Calculated properties

Formula, Symmetry, System, Method, Result
Pd3Rh, "C2/m, monoclinic", -, DFT-HSE06, DOS within ~0.2 eV of E_F 1.141 states/eV per atom; average electron speed at the Fermi level 3.155 10⁵ m/s
Sn2O3, R-3, -1.2% biaxial strain in the (0001) plane, ωB97X, calculated electronic band gap 7.24 eV
Co8ZrY3, "R3m, rhombohedral", -, r2SCAN+SOC, spin magnetization 0.48 T
ordered BeSnAs0.5P1.5, "C2, monoclinic", -, r2SCAN+rVV10, density ρ 4.33 g cm⁻³; decomposition energy ΔE_d (compound minus competing phases) 2 meV atom⁻¹; cohesive energy (E_coh) 3.83 eV/atom
GaCoMo, "F-43m, cubic", -, DFT-r2SCAN, bulk elastic modulus 202 GPa
BaCa2Zn2CdIn, R-3m, 2 + 2 superlattice, PET-MAD-S 1.6 (machine-learned potential), isotropic shear modulus μ (Hill approximation) 16.06 GPa; VRH-averaged elastic modulus E 40.99 GPa; c11 63.70 GPa; c12 23.44 GPa; c13 19.94 GPa; c33 34.36 GPa
C3H9ISn, P21/m, at 1.5 GPa, DD-r2SCANH, calculated electronic band gap 6.00 eV
LaIBr, Cmcm, -, r2SCAN+rVV10, density of states at the Fermi level with spin-orbit coupling 0.33 per eV per atom